Calculated properties

Formula, Symmetry, System, Method, Result
Ba3MoO6, C2/m, +0.75% biaxial strain in the (001) plane, r²SCAN, E(ε) − E(0) 0.634 meV per atom; half-trace of the in-plane stress tensor (compression negative) 0.791 GPa
beta-FeSi2, -, under biaxial strain of -1.5% in the (100) plane, PET-MAD-S 1.6 (machine-learned potential), E(ε) − E(0) 7.058 meV per atom; half-trace of the in-plane stress tensor (compression negative) -6.864 GPa
γ-TiAl, "P4/mmm, No. 123", +3.6% [001]/[110] shear strain, PET-OMAD-S (machine-learned potential), E(ε) − E(0) 6.969 meV per atom; shear stress 3.934 GPa
GaNbO4, "C2/m, No. 12", uniaxially strained by +1.5% along [100], GGA-PBEsol, E(ε) − E(0) 1.314 meV per atom; uniaxial normal stress (compression negative) 2.401 GPa
CaZnO2, "Pmmn, No. 59", "biaxially strained by +2.4% in the (001) plane, cell otherwise fixed", GGA-PBEsol, E(ε) − E(0) 12.43 meV per atom; half-trace of the in-plane stress tensor (compression negative) 7.170 GPa
Be3Hg2ZnS6, "P3m1, No. 156", under biaxial strain of -2.4% in the (0001) plane, r²SCAN, E(ε) − E(0) 9.469 meV per atom; half-trace of the in-plane stress tensor (compression negative) -3.517 GPa
GaN, "R3m, No. 160", under biaxial strain of -0.8% in the (0001) plane, GFN1-xTB (tight binding), E(ε) − E(0) 1.130 meV per atom; half-trace of the in-plane stress tensor (compression negative) -1.766 GPa
Pb3SSe2, "P-3m1, No. 164", under biaxial strain of +0.75% in the (0001) plane, PET-MAD-S 1.6 (machine-learned potential), E(ε) − E(0) 0.605 meV per atom; half-trace of the in-plane stress tensor (compression negative) 0.449 GPa
CsNO3, "Pmmn, No. 59", under biaxial strain of +2% in the (100) plane, r²SCAN, E(ε) − E(0) 2.055 meV per atom; half-trace of the in-plane stress tensor (compression negative) 0.886 GPa
Mg2CdZn2O5, R-3m, +1.5% uniaxial strain along [1-100], BEEF-vdW, E(ε) − E(0) 1.228 meV per atom; uniaxial normal stress (compression negative) 2.604 GPa
Ca2In3GaTe8, Pm, +3.6% biaxial strain in the (010) plane, r²SCAN, E(ε) − E(0) 15.97 meV per atom; half-trace of the in-plane stress tensor (compression negative) 1.905 GPa
ordered Sc0.75In0.25N, "I4/mmm, No. 139", uniaxially strained by +1% along [001], PET-OMAD-S (machine-learned potential), E(ε) − E(0) 0.927 meV per atom; uniaxial normal stress (compression negative) 2.637 GPa
PdAu2F5, "C2/m, No. 12", +2% axial strain along [100] at fixed cross-section, rev-vdW-DF2, E(ε) − E(0) 2.736 meV per atom; uniaxial normal stress (compression negative) 2.826 GPa
Pb6SSeTe4, "Cm, No. 8", under biaxial strain of -2% in the (100) plane, r²SCAN+rVV10, E(ε) − E(0) 10.41 meV per atom; half-trace of the in-plane stress tensor (compression negative) -2.851 GPa
LiF2H, "R-3m, No. 166", under biaxial strain of +3% in the (11-20) plane, PET-OMAD-S (machine-learned potential), E(ε) − E(0) 6.541 meV per atom; half-trace of the in-plane stress tensor (compression negative) 3.982 GPa
ordered SnSe0.75Te0.25, "R-3m, No. 166", under biaxial strain of -0.75% in the (0001) plane, GGA-PBEsol, E(ε) − E(0) 0.734 meV per atom; half-trace of the in-plane stress tensor (compression negative) -0.574 GPa
In3Ga3P2As4, "P3m1, No. 156", "biaxially strained by +2.4% in the (11-20) plane, cell otherwise fixed", GGA-PBEsol, E(ε) − E(0) 12.29 meV per atom; half-trace of the in-plane stress tensor (compression negative) 3.331 GPa
orthorhombic SnSe, "Pnma, No. 62", uniaxially strained by -1.6% along [100], r²SCAN+rVV10, E(ε) − E(0) 1.019 meV per atom; uniaxial normal stress (compression negative) -0.753 GPa
ordered In0.75Ga0.25Te0.25S0.75, "Pm, No. 6", under biaxial strain of +1.5% in the (001) plane, r²SCAN+D3(BJ), E(ε) − E(0) 1.970 meV per atom; half-trace of the in-plane stress tensor (compression negative) 0.805 GPa
TaMnIrAl, F-43m, +1.5% uniaxial strain along [111], MACE-MPA-0 (machine-learned potential), E(ε) − E(0) 3.004 meV per atom; uniaxial normal stress (compression negative) 4.432 GPa
ordered Hg0.4Cd0.6Te, "R3m, No. 160", under biaxial strain of -1% in the (11-20) plane, r²SCAN, E(ε) − E(0) 1.595 meV per atom; half-trace of the in-plane stress tensor (compression negative) -0.654 GPa
K4TlInCl6, C2/m, +1.5% biaxial strain in the (010) plane, r²SCAN, E(ε) − E(0) 1.382 meV per atom; half-trace of the in-plane stress tensor (compression negative) 0.456 GPa
ScAgSe2, R3m, +3% uniaxial strain along [0001], GGA-PBEsol, E(ε) − E(0) 6.137 meV per atom; uniaxial normal stress (compression negative) 2.903 GPa
MgSnN2, "I-42d, No. 122", uniaxially strained by -1% along [100], PET-MAD-S 1.6 (machine-learned potential), E(ε) − E(0) 0.392 meV per atom; uniaxial normal stress (compression negative) -0.914 GPa
In2Ti2O7, "C2/m, No. 12", under biaxial strain of +1% in the (001) plane, GGA-PBEsol, E(ε) − E(0) 1.552 meV per atom; half-trace of the in-plane stress tensor (compression negative) 1.985 GPa
VFe4AlSi2, "R3m, No. 160", uniaxially strained by -0.8% along [0001], CHGNet 0.3.0 (machine-learned potential), E(ε) − E(0) 0.457 meV per atom; uniaxial normal stress (compression negative) -1.589 GPa
ordered PbSbO2Br0.5Cl0.5, "Amm2, No. 38", uniaxially strained by -1.6% along [001], r²SCAN, E(ε) − E(0) 0.658 meV per atom; uniaxial normal stress (compression negative) -0.676 GPa
Ru3Co2, "I4/mmm, No. 139", uniaxially strained by -2.4% along [001], PET-OMat-S (machine-learned potential), E(ε) − E(0) 5.579 meV per atom; uniaxial normal stress (compression negative) -5.509 GPa
ordered Sc0.25Ga0.25Al0.5N, "P3m1, No. 156", uniaxially strained by -1% along [0001], mBEEF, E(ε) − E(0) 0.941 meV per atom; uniaxial normal stress (compression negative) -2.365 GPa
Rb2LiBi, "Cmcm, No. 63", under biaxial strain of +1% in the (001) plane, vdW-DF-C09, E(ε) − E(0) 0.684 meV per atom; half-trace of the in-plane stress tensor (compression negative) 0.271 GPa
Hg4ZnS5, I-4m2, +1% uniaxial strain along [100], Stillinger-Weber (force field), E(ε) − E(0) 0.558 meV per atom; uniaxial normal stress (compression negative) 0.736 GPa
MnCoPd2Ni8, "P-1, No. 2", "biaxially strained by +2.4% in the (001) plane, cell otherwise fixed", PET-OMat-S (machine-learned potential), E(ε) − E(0) 16.44 meV per atom; half-trace of the in-plane stress tensor (compression negative) 8.745 GPa